Simulation summary

r2SCAN+rVV10 predicts that ordered Cd0.25Zn0.75Se (I-42m, No. 121) has an Eb (hydrogenic donor) of 18.2 meV, an effective Bohr radius of a hydrogenic donor of 41.2 Å and a static permittivity εs in the screened Coulomb potential of a point charge of 9.6.